Calculated properties

GdIr intermetallic in P6₃/mmc, #194; HSE06; volume of the unit cell (Z = 2): 91.79 Å³
MnAu₃In intermetallic in P2₁/m, #11; PBEsol; unit cell volume: 171.6 Å³; number of atoms in the cell: 10
Cd2Hg2Zn4SeS7 in Pm; PBEsol; cell volume: 359.6 Å³; number of atoms in the cell: 16; volume per atom: 22.48 Å³
lanthanum cobalt silicide (LaCoSi) in P4/nmm, #129; r2SCAN; unit cell volume: 120.9 Å³; number of formula units Z: 2